First-principles data

r2SCAN meta-GGA gives Na5Dy4Si4O16F (space group I-4, no. 82) (at 300 K) a third-order force as a percentage of the second-order force for classical thermal displacements of 14 and a 100 × κC/(κP + κC) of 31.
r2SCAN meta-GGA gives LaAgO2 (space group P6_3/mmc, no. 194) (at 300 K) a third-order force as a percentage of the second-order force for classical thermal displacements of 20, a percentage contribution of four-phonon processes to the scattering of heat-carrying phonons of 13 and a 100 × κC/(κP + κC) of 1.
r2SCAN+U gives ZnMn2O6 (space group P-31m) (at 300 K) a third-order force as a percentage of the second-order force for classical thermal displacements of 16, a percentage contribution of four-phonon processes to the scattering of heat-carrying phonons of 7 and a 100 × κC/(κP + κC) of 5.
r2SCAN+rVV10 gives BaP15 (space group P-1) (at 300 K) a third-order force as a percentage of the second-order force for classical thermal displacements of 17, a percentage contribution of four-phonon processes to the scattering of heat-carrying phonons of 6 and a 100 × κC/(κP + κC) of 5.
r2SCAN meta-GGA gives V2C (space group Pbcn) (at 300 K) a third-order force as a percentage of the second-order force for classical thermal displacements of 12, a percentage contribution of four-phonon processes to the scattering of heat-carrying phonons of 7 and a 100 × κC/(κP + κC) of 0.00.
r2SCAN meta-GGA predicts that La2O2S (space group P63/mmc) (at 600 K) has a third-order force as a percentage of the second-order force for classical thermal displacements of 21, a percentage contribution of four-phonon processes to the scattering of heat-carrying phonons of 7 and a 100 × κC/(κP + κC) of 5.
r2SCAN meta-GGA gives BaHf4(PO4)6 (space group R-3) (at 300 K) a third-order force as a percentage of the second-order force for classical thermal displacements of 12.
r2SCAN meta-GGA gives barium vanadium trisulfide (BaVS3) (space group Cc, no. 9) (at 600 K) a third-order force as a percentage of the second-order force for classical thermal displacements of 26, a percentage contribution of four-phonon processes to the scattering of heat-carrying phonons of 18 and a 100 × κC/(κP + κC) of 28.